formula & space group & method & result \\
\hline
orthorhombic SrZnO$_{2}$ & Cmcm & PBEsol & unit cell volume 217.0 Å³; number of formula units Z 4 \\
tetragonal CsIrAs & P4/nmm & r2SCAN+rVV10 & unit cell volume 198.6 Å³; number of formula units Z 2 \\
monoclinic Sr$_{2}$YAgS$_{4}$ & P2/m & r2SCAN & unit cell volume (8 atoms) 194.9 Å³ \\
orthorhombic CdZn$_{2}$S$_{2}$Se & C222 & PBEsol & unit cell volume (Z = 2) 236.5 Å³ \\
tetragonal Y$_{2}$Mn$_{3}$FeSi$_{4}$ & P$\bar{4}$m2 & PET-OMat-S (machine-learned potential) & unit cell volume (Z = 1) 154.8 Å³ \\
hexagonal CsNiI$_{3}$ & P6$_{3}$/mmc & r2SCAN & unit cell volume (Z = 2) 386.1 Å³ \\
monoclinic Li$_{2}$YScS$_{4}$ & P2/m & BLYP & unit cell volume (8 atoms) 162.0 Å³; volume per atom 20.25 Å³ \\
rhombohedral Ti$_{2}$AlN & R3m & r2SCAN & unit cell volume (hexagonal axes) 156.9 Å³; number of formula units Z 3 \\
TiPd2CoSi4 & Pm & r2SCAN & unit cell volume (8 atoms) 111.2 Å³; volume per atom 13.90 Å³ \\
YInS2 & R-3m & optB86b-vdW & unit cell volume (hexagonal axes) 302.8 Å³; number of atoms in the cell 12; volume per atom 25.23 Å³ \\
orthorhombic CsLiUS$_{3}$ & Cmcm & r2SCAN+rVV10 & unit cell volume (24 atoms) 645.8 Å³ \\
orthorhombic Al$_{9}$Sb$_{5}$Te$_{6}$ & Pmm2 & r2SCAN+rVV10 & unit cell volume (20 atoms) 657.8 Å³ \\
trigonal InBNP & P3m1 & r2SCAN+rVV10 & unit cell volume (Z = 1) 59.14 Å³ \\
rhombohedral Li$_{2}$AgBiBr$_{6}$ & R3 & PBEsol & unit cell volume (hexagonal axes, 30 atoms) 793.7 Å³ \\
rhombohedral V$_{2}$CGa & R$\bar{3}$m & SG4 & unit cell volume (hexagonal axes) 140.7 Å³; number of formula units Z 3 \\
trigonal Si$_{5}$C & P3m1 & PBEsol & unit cell volume (Z = 1) 99.32 Å³ \\
hexagonal Ta$_{3}$Te$_{4}$ & P6$_{3}$/m & PBE & unit cell volume (14 atoms) 366.2 Å³ \\
monoclinic CdSnGe$_{2}$O$_{7}$ & C2 & r2SCAN & unit cell volume (Z = 2) 285.1 Å³ \\
K3Bi2Br9 & P321 & r2SCAN+rVV10 & unit cell volume (Z = 1) 518.1 Å³ \\
SrAgVTe3 & P21/m & r2SCAN & unit cell volume (Z = 2) 336.9 Å³ \\
trigonal La$_{3}$In$_{2}$Ga & P$\bar{3}$m1 & LDA & unit cell volume 166.8 Å³; number of formula units Z 1 \\
orthorhombic V$_{2}$Ga & Cmcm & r2SCAN & unit cell volume (Z = 4) 163.4 Å³ \\
rhombohedral PbLa$_{2}$TiO$_{6}$ & R$\bar{3}$ & r2SCAN & unit cell volume (hexagonal axes) 448.6 Å³; number of formula units Z 3 \\
SiGe3N4O2 & P1 & r2SCAN & unit cell volume 133.1 Å³; number of formula units Z 1 \\